BaGeO3 (space group #2) by r2SCAN -> modulus of rigidity 19.9 GPa, Young modulus 52.8 GPa, Poisson's ratio 0.33, density ρ 4.71 g/cm³, bulk modulus (K) 47.4 GPa, universal anisotropy factor AU 1.3 [measured: BaGeO3 (hexagonal): density 4.73 g/cm³]
Cu2MgSiSeS3 (space group Pmn21) by r2SCAN -> modulus of rigidity 29 GPa, Young modulus 77 GPa
HgSnAs2 (space group #122) by r²SCAN+rVV10 -> modulus of rigidity 25.3 GPa, Young modulus 66.2 GPa, Poisson's ratio 0.31, density ρ 6.93 g/cm³, bulk modulus (K) 58.1 GPa, universal anisotropy factor AU 0.85
Sc3Zn2Al (space group #65) by r2SCAN -> modulus of rigidity 46 GPa, Young modulus 116 GPa
Ba6Te5Se (space group #12) by r²SCAN+rVV10 -> modulus of rigidity 19.3 GPa, Young modulus 48.6 GPa, Poisson's ratio 0.26, density ρ 5.08 g/cm³, bulk modulus (K) 33.5 GPa, universal anisotropy factor AU 1.5
Ruddlesden–Popper Ba3Zr2O7 by r2SCAN -> modulus of rigidity 70.5 GPa, Young modulus 179 GPa, Poisson's ratio 0.27, density ρ 6.08 g/cm³, bulk modulus (K) 130 GPa, universal anisotropy factor AU 0.25
Ca3NiPd8 (space group #166) by r2SCAN -> modulus of rigidity 46.6 GPa, Young modulus 123 GPa, Poisson's ratio 0.32, density ρ 7.98 g/cm³, bulk modulus (K) 114 GPa, universal anisotropy factor AU 0.33
Ba2Sr7 (space group #164) by r2SCAN -> modulus of rigidity 6.8 GPa, Young modulus 17.1 GPa, Poisson's ratio 0.26, density ρ 2.80 g/cm³, bulk modulus (K) 11.7 GPa, universal anisotropy factor AU 2.6